r²SCAN+rVV10 run on C4H7CdN3O6S [P-1] finished: cell volume V (44 atoms) = 454.1 Å³
r²SCAN+rVV10 run on tetragonal cesium hexachloropalladate(IV) [I4/mmm] finished: cell volume V (Z = 2) = 506.2 Å³, volume per atom = 28.12 Å³
AM05 run on rhombohedral Ag3NO3Se [R3c] finished: cell volume V (hexagonal axes, 48 atoms) = 727.8 Å³, volume per atom = 15.16 Å³
PET-OMAD-S (machine-learned potential) run on monoclinic Mg2Hg4SeTe5 [Cm] finished: cell volume V = 792.6 Å³, number of atoms in the cell = 24
r²SCAN+D3(BJ) run on monoclinic Pt2ZrSe4Te2 [Cm] finished: cell volume V (18 atoms) = 438.7 Å³
SevenNet-0 (machine-learned potential) run on Mg4CuO5 [I4/mmm] finished: cell volume V (Z = 2) = 192.5 Å³
PBEsol run on orthorhombic AlIn2As2Sb [Imm2] finished: cell volume V = 340.7 Å³, number of formula units Z = 2, volume per atom = 28.39 Å³
HSE06 run on orthorhombic yttrium orthoaluminate [Pnma] finished: cell volume V (Z = 4) = 202.6 Å³